We ran r2SCAN on AuBa3In3 (No. 12) and found that its In 5p electron count per atom (filled states) is 2.7 and its centroid of the occupied In 5p PDOS (EF = 0) is -1.48 eV.
We ran r2SCAN on AlFeV6 (No. 200) and found that its V 3d electron count per atom (filled states) is 4.0, its centroid of the occupied V 3d PDOS (EF = 0) is -1.64 eV, its Fe 3d electron count per atom (filled states) is 6.8, its centroid of the occupied Fe 3d PDOS (EF = 0) is -2.40 eV, its Al 3p electron count per atom (filled states) is 2.6 and its centroid of the occupied Al 3p PDOS (EF = 0) is -2.90 eV.
We ran r2SCAN on Sb2ZnZr (No. 38) and found that its Sb 5p electron count per atom (filled states) is 3.7 and its centroid of the occupied Sb 5p PDOS (EF = 0) is -2.69 eV.
When C14H8Cl3N3O5Pb (No. 2) is calculated with r2SCAN+rVV10, the O 2p electron count per atom (filled states) is 4.6, the occupied O 2p band center relative to the valence band maximum is -3.14 eV, the N 2p electron count per atom (filled states) is 3.0, the occupied N 2p band center relative to the valence band maximum is -4.94 eV, the H 1s electron count per atom (filled states) is 0.7 and the occupied H 1s band center relative to the valence band maximum is -5.78 eV.
We ran r2SCAN on LaPtAgAl2 (P4/nmm) and found that its Ag 4d electron count per atom (filled states) is 9.7, its centroid of the occupied Ag 4d PDOS (EF = 0) is -5.26 eV, its Al 3p electron count per atom (filled states) is 2.2 and its centroid of the occupied Al 3p PDOS (EF = 0) is -2.69 eV.
We ran r2SCAN+rVV10 on Ca4BiSbN (I4mm) and found that its Bi 6s electron count per atom (filled states) is 1.8, its centroid of the occupied Bi 6s PDOS (EF = 0) is -9.72 eV, its Bi 6p electron count per atom (filled states) is 4.7, its centroid of the occupied Bi 6p PDOS (EF = 0) is -1.00 eV, its Sb 5s electron count per atom (filled states) is 1.8 and its centroid of the occupied Sb 5s PDOS (EF = 0) is -8.02 eV.
When KLuGeSe3 (P21/m) is calculated with r2SCAN+rVV10, the K 3p electron count per atom (filled states) is 6.0, the occupied K 3p band center relative to the valence band maximum is -14.03 eV, the Lu 5d electron count per atom (filled states) is 1.9, the Lu 4f electron count per atom (filled states) is 14, the occupied Lu 4f band center relative to the valence band maximum is -4.55 eV and the Ge 4s electron count per atom (filled states) is 1.7.
We ran r2SCAN on CuFePd6 (No. 123) and found that its Fe 3d electron count per atom (filled states) is 6.3, its centroid of the occupied Fe 3d PDOS (EF = 0) is -3.97 eV, its Pd 4d electron count per atom (filled states) is 9.3, its centroid of the occupied Pd 4d PDOS (EF = 0) is -2.81 eV, its Cu 3d electron count per atom (filled states) is 9.8 and its centroid of the occupied Cu 3d PDOS (EF = 0) is -2.10 eV.
We ran r2SCAN+U+rVV10 on NH4Fe(HCO2)Cl2 (No. 15) and found that its N 2p electron count per atom (filled states) is 4.2, its occupied N 2p band center relative to the valence band maximum is -8.49 eV, its H 1s electron count per atom (filled states) is 0.5, its occupied H 1s band center relative to the valence band maximum is -8.26 eV, its Fe 3d electron count per atom (filled states) is 6.2 and its occupied Fe 3d band center relative to the valence band maximum is -3.34 eV.
When C14H7N4O12Rb (No. 2) is calculated with r2SCAN+rVV10, the Rb 4p electron count per atom (filled states) is 6.0, the occupied Rb 4p band center relative to the valence band maximum is -8.31 eV, the C 2p electron count per atom (filled states) is 2.5, the occupied C 2p band center relative to the valence band maximum is -4.81 eV, the O 2p electron count per atom (filled states) is 4.5 and the occupied O 2p band center relative to the valence band maximum is -3.21 eV.
We ran r2SCAN on AgCu3F12K2 (No. 8) and found that its F 2p electron count per atom (filled states) is 5.7 and its centroid of the occupied F 2p PDOS (EF = 0) is -3.89 eV.
We ran r2SCAN+rVV10 on C11H15BF2 (No. 2) and found that its F 2p electron count per atom (filled states) is 5.5 and its occupied F 2p band center relative to the valence band maximum is -6.71 eV.
We ran r2SCAN on Cu6Mg2P5 (No. 139) and found that its Cu 3d electron count per atom (filled states) is 9.7, its centroid of the occupied Cu 3d PDOS (EF = 0) is -3.92 eV, its P 3p electron count per atom (filled states) is 4.3 and its centroid of the occupied P 3p PDOS (EF = 0) is -5.02 eV.
We ran r2SCAN on GeIn3Sr4 (No. 25) and found that its Ge 4p electron count per atom (filled states) is 3.7 and its centroid of the occupied Ge 4p PDOS (EF = 0) is -1.46 eV.
When LuPtSn (No. 189) is calculated with r2SCAN, the Lu 5d electron count per atom (filled states) is 2.1, the centroid of the occupied Lu 5d PDOS (EF = 0) is -3.07 eV, the Lu 4f electron count per atom (filled states) is 14, the centroid of the occupied Lu 4f PDOS (EF = 0) is -5.19 eV, the Pt 5d electron count per atom (filled states) is 9.0 and the centroid of the occupied Pt 5d PDOS (EF = 0) is -3.83 eV.
We ran r2SCAN on VNiGa (P-62m) and found that its Ga 4p electron count per atom (filled states) is 2.6 and its centroid of the occupied Ga 4p PDOS (EF = 0) is -3.82 eV.